DFT results

Task: estimate the r2SCAN+rVV10 result for C<sub>10</sub>H<sub>12</sub>La<sub>2</sub>O<sub>16</sub> (space group P2<sub>1</sub>/c).
Answer: single-crystal elastic constant C11 92.7 GPa, single-crystal elastic constant C12 26.3 GPa, single-crystal elastic constant C13 23.1 GPa, single-crystal elastic constant C22 68.0 GPa, single-crystal elastic constant C23 36.1 GPa and single-crystal elastic constant C33 52.4 GPa

Q: What does r2SCAN+rVV10 give for Y<sub>6</sub>Sb<sub>3</sub>As<sub>2</sub>Se (space group C2/m)?
A: The single-crystal elastic constant C11 is 169 GPa, the single-crystal elastic constant C12 is 25.9 GPa, the single-crystal elastic constant C13 is 27.6 GPa, the single-crystal elastic constant C22 is 135 GPa, the single-crystal elastic constant C23 is 62.4 GPa and the single-crystal elastic constant C33 is 133 GPa.

Task: estimate the r2SCAN result for lanthanum copper silicide (LaCu<sub>3</sub>Si) (space group I4mm).
Answer: single-crystal elastic constant C11 188 GPa, single-crystal elastic constant C12 40.7 GPa, single-crystal elastic constant C13 84.9 GPa, single-crystal elastic constant C33 135 GPa, single-crystal elastic constant C44 28.5 GPa and single-crystal elastic constant C66 0.9 GPa

Q: What does r2SCAN+rVV10 give for ordered SnTe<sub>0.25</sub>S<sub>0.75</sub> (space group Pm)?
A: The single-crystal elastic constant C44 is 20.1 GPa, the single-crystal elastic constant C55 is 20.8 GPa, the single-crystal elastic constant C66 is 37.7 GPa, the single-crystal elastic constant C15 is -1.0 GPa, the single-crystal elastic constant C25 is -0.2 GPa and the single-crystal elastic constant C35 is -0.1 GPa.

Task: estimate the r2SCAN result for BaTi6O13 (space group P-1).
Answer: single-crystal elastic constant C44 61.7 GPa, single-crystal elastic constant C55 67.4 GPa, single-crystal elastic constant C66 73.3 GPa, single-crystal elastic constant C14 3.9 GPa, single-crystal elastic constant C15 2.1 GPa and single-crystal elastic constant C16 -16.0 GPa

Task: estimate the r2SCAN result for Li<sub>3</sub>GaSiO<sub>5</sub> (space group Pna2<sub>1</sub>).
Answer: single-crystal elastic constant C44 57.9 GPa, single-crystal elastic constant C55 51.8 GPa and single-crystal elastic constant C66 49.7 GPa

Task: estimate the r2SCAN result for lanthanum cobalt copper germanide (La<sub>2</sub>CoCuGe<sub>4</sub>) (space group Amm2).
Answer: single-crystal elastic constant C11 146 GPa, single-crystal elastic constant C12 66.4 GPa, single-crystal elastic constant C13 69.0 GPa, single-crystal elastic constant C22 133 GPa, single-crystal elastic constant C23 54.3 GPa and single-crystal elastic constant C33 160 GPa

Q: What does r2SCAN give for the Mg-Ru-Zn-Sn compound Mg<sub>3</sub>Ru<sub>2</sub>ZnSn<sub>3</sub> (space group P-62m)?
A: The single-crystal elastic constant C11 is 179 GPa, the single-crystal elastic constant C12 is 70.8 GPa, the single-crystal elastic constant C13 is 72.4 GPa, the single-crystal elastic constant C33 is 133 GPa and the single-crystal elastic constant C44 is 51.9 GPa.

Q: What does r2SCAN give for the Ag-Zn-Ga compound Ag<sub>2</sub>Zn<sub>6</sub>Ga<sub>3</sub> (space group P-1)?
A: The single-crystal elastic constant C44 is 37.0 GPa, the single-crystal elastic constant C55 is 14.8 GPa, the single-crystal elastic constant C66 is 19.6 GPa, the single-crystal elastic constant C14 is -0.6 GPa, the single-crystal elastic constant C15 is 6.0 GPa and the single-crystal elastic constant C16 is 10.6 GPa.

Q: What does r2SCAN+rVV10 give for the Ba-Rh-Pt compound Ba<sub>12</sub>RhPt<sub>5</sub> (space group C2/m)?
A: The single-crystal elastic constant C44 is 3.5 GPa, the single-crystal elastic constant C55 is 3.4 GPa, the single-crystal elastic constant C66 is 12.0 GPa, the single-crystal elastic constant C15 is 2.1 GPa, the single-crystal elastic constant C25 is -2.2 GPa and the single-crystal elastic constant C35 is 0.1 GPa.

Task: estimate the r2SCAN result for Zr3Mn2Pt (space group P4/mmm).
Answer: single-crystal elastic constant C11 120 GPa, single-crystal elastic constant C12 97.9 GPa, single-crystal elastic constant C13 75.5 GPa, single-crystal elastic constant C33 101 GPa, single-crystal elastic constant C44 44.4 GPa and single-crystal elastic constant C66 39.0 GPa

Task: estimate the r2SCAN result for the Ba-Ag-Au compound Ba<sub>2</sub>AgAu<sub>2</sub> (space group C2/m).
Answer: single-crystal elastic constant C44 15.1 GPa, single-crystal elastic constant C55 15.8 GPa, single-crystal elastic constant C66 15.5 GPa, single-crystal elastic constant C15 -5.7 GPa, single-crystal elastic constant C25 -6.1 GPa and single-crystal elastic constant C35 -7.5 GPa

Task: estimate the r2SCAN+rVV10 result for Ba2N2S (space group C2/c).
Answer: single-crystal elastic constant C11 81.8 GPa, single-crystal elastic constant C12 41.3 GPa, single-crystal elastic constant C13 31.7 GPa, single-crystal elastic constant C22 74.5 GPa, single-crystal elastic constant C23 20.9 GPa and single-crystal elastic constant C33 89.9 GPa

Task: estimate the r2SCAN result for the Ta-Pt-Cu compound TaPtCu<sub>4</sub> (space group F-43m).
Answer: single-crystal elastic constant C11 349 GPa, single-crystal elastic constant C12 155 GPa and single-crystal elastic constant C44 100 GPa

Q: What does r2SCAN give for Y<sub>6</sub>SbP<sub>4</sub> (space group Cmcm)?
A: The single-crystal elastic constant C11 is 152 GPa, the single-crystal elastic constant C12 is 54.5 GPa, the single-crystal elastic constant C13 is 41.3 GPa, the single-crystal elastic constant C22 is 126 GPa, the single-crystal elastic constant C23 is 52.9 GPa and the single-crystal elastic constant C33 is 133 GPa.

Task: estimate the r2SCAN result for strontium bismuth zirconium oxide (SrBi<sub>2</sub>ZrO<sub>6</sub>) (space group R3) (remark: elastically unstable).
Answer: single-crystal elastic constant C11 105 GPa, single-crystal elastic constant C12 97.4 GPa, single-crystal elastic constant C13 27.8 GPa, single-crystal elastic constant C33 74.9 GPa, single-crystal elastic constant C44 20.9 GPa and single-crystal elastic constant C14 3.8 GPa

Task: estimate the r2SCAN result for the Hf-Zr-Co-Au compound Hf<sub>2</sub>Zr<sub>6</sub>Co<sub>3</sub>Au (space group C222).
Answer: single-crystal elastic constant C44 9.0 GPa, single-crystal elastic constant C55 31.7 GPa and single-crystal elastic constant C66 26.5 GPa

Task: estimate the r2SCAN result for silver magnesium aluminum fluoride (AgMgAlF<sub>6</sub>) (space group P-31c).
Answer: single-crystal elastic constant C11 125 GPa, single-crystal elastic constant C12 65.5 GPa, single-crystal elastic constant C13 41.1 GPa, single-crystal elastic constant C33 57.3 GPa, single-crystal elastic constant C44 15.7 GPa and single-crystal elastic constant C15 6.4 GPa

Task: estimate the r2SCAN result for Ti4C2ON (space group R-3m).
Answer: single-crystal elastic constant C11 497 GPa, single-crystal elastic constant C12 138 GPa, single-crystal elastic constant C13 145 GPa, single-crystal elastic constant C33 467 GPa, single-crystal elastic constant C44 165 GPa and single-crystal elastic constant C14 -8.6 GPa

Q: What does r2SCAN give for ordered Zr<sub>0.5</sub>Ti<sub>0.5</sub>Co<sub>2</sub> (space group F-43m)?
A: The single-crystal elastic constant C11 is 246 GPa, the single-crystal elastic constant C12 is 132 GPa and the single-crystal elastic constant C44 is 91.1 GPa.

Task: estimate the r2SCAN result for CoPd4Pt4 (space group I4/mmm).
Answer: single-crystal elastic constant C11 348 GPa, single-crystal elastic constant C12 125 GPa, single-crystal elastic constant C13 182 GPa, single-crystal elastic constant C33 277 GPa, single-crystal elastic constant C44 101 GPa and single-crystal elastic constant C66 47.5 GPa

Q: What does r2SCAN give for BaAg (space group Pnma)?
A: The single-crystal elastic constant C44 is 14.2 GPa, the single-crystal elastic constant C55 is 11.6 GPa and the single-crystal elastic constant C66 is 12.2 GPa.

Q: What does r2SCAN+rVV10 give for C<sub>18</sub>H<sub>12</sub>N<sub>2</sub>O<sub>4</sub>Zn (space group P-1)?
A: The single-crystal elastic constant C24 is -3.0 GPa, the single-crystal elastic constant C25 is -2.5 GPa, the single-crystal elastic constant C26 is 14.0 GPa, the single-crystal elastic constant C34 is 0.4 GPa, the single-crystal elastic constant C35 is -23.6 GPa and the single-crystal elastic constant C36 is 0.1 GPa.

Q: What does r2SCAN+rVV10 give for C<sub>6</sub>H<sub>6</sub>CdN<sub>4</sub> (space group P-1)?
A: The single-crystal elastic constant C24 is 0.2 GPa, the single-crystal elastic constant C25 is 0.6 GPa, the single-crystal elastic constant C26 is -0.5 GPa, the single-crystal elastic constant C34 is -1.8 GPa, the single-crystal elastic constant C35 is 3.5 GPa and the single-crystal elastic constant C36 is 1.8 GPa.

Task: estimate the r2SCAN result for the Sc-Mg-Au compound ScMgAu<sub>4</sub> (space group C2/m).
Answer: single-crystal elastic constant C11 199 GPa, single-crystal elastic constant C12 101 GPa, single-crystal elastic constant C13 90.4 GPa, single-crystal elastic constant C22 132 GPa, single-crystal elastic constant C23 104 GPa and single-crystal elastic constant C33 143 GPa

Task: estimate the r2SCAN result for B19 MoIr (space group Pmma).
Answer: single-crystal elastic constant C11 628 GPa, single-crystal elastic constant C12 182 GPa, single-crystal elastic constant C13 218 GPa, single-crystal elastic constant C22 641 GPa, single-crystal elastic constant C23 169 GPa and single-crystal elastic constant C33 585 GPa

Task: estimate the r2SCAN+rVV10 result for AlPSe<sub>4</sub> (space group P-42c).
Answer: single-crystal elastic constant C11 58.5 GPa, single-crystal elastic constant C12 2.4 GPa, single-crystal elastic constant C13 12.4 GPa, single-crystal elastic constant C33 19.3 GPa, single-crystal elastic constant C44 11.8 GPa and single-crystal elastic constant C66 2.6 GPa

Q: What does r2SCAN give for BaRhAl (space group Pnma)?
A: The single-crystal elastic constant C44 is 21.0 GPa, the single-crystal elastic constant C55 is 7.9 GPa and the single-crystal elastic constant C66 is 17.8 GPa.

Q: What does r2SCAN give for bismuth molybdenum sulfide (BiMo<sub>2</sub>S<sub>2</sub>) (space group P2<sub>1</sub>/m)?
A: The single-crystal elastic constant C46 is 7.5 GPa.

Q: What does r2SCAN+U give for strontium vanadium oxide (SrV<sub>3</sub>O<sub>8</sub>) (space group C2/m)?
A: The single-crystal elastic constant C46 is -8.2 GPa.

Task: estimate the r2SCAN result for scandium palladium gallium silicide (Sc<sub>2</sub>Pd<sub>4</sub>GaSi) (space group Amm2).
Answer: single-crystal elastic constant C11 280 GPa, single-crystal elastic constant C12 113 GPa, single-crystal elastic constant C13 78.4 GPa, single-crystal elastic constant C22 164 GPa, single-crystal elastic constant C23 134 GPa and single-crystal elastic constant C33 203 GPa

Task: estimate the r2SCAN result for the Ti-Mo-Pd compound Ti<sub>3</sub>MoPd<sub>2</sub> (space group Cmmm).
Answer: single-crystal elastic constant C11 252 GPa, single-crystal elastic constant C12 147 GPa, single-crystal elastic constant C13 130 GPa, single-crystal elastic constant C22 257 GPa, single-crystal elastic constant C23 128 GPa and single-crystal elastic constant C33 260 GPa